1. AlNi14Mo [P4/mmm, tetragonal]: r²SCAN + spin-orbit coupling Mo orbital moment for magnetization along the c axis -0.003 μ_B, orbital magnetic moment of molybdenum with spins along the a axis -0.005 μ_B
2. Pt3Ni3Co2 [Pmmm, orthorhombic]: r²SCAN + spin-orbit coupling orbital magnetic moment of cobalt with spins along the a axis 0.102 μ_B, orbital magnetic moment of cobalt with spins along the b axis 0.085 μ_B
3. CoTi5Sb2 [I4/mcm, tetragonal]: r²SCAN + spin-orbit coupling Co orbital moment for magnetization along the c axis 0.038 μ_B, orbital magnetic moment of cobalt with spins along the a axis 0.030 μ_B
4. Co3LaB2 [P6/mmm, hexagonal]: r²SCAN + spin-orbit coupling orbital magnetic moment of cobalt with spins along the a axis 0.024 μ_B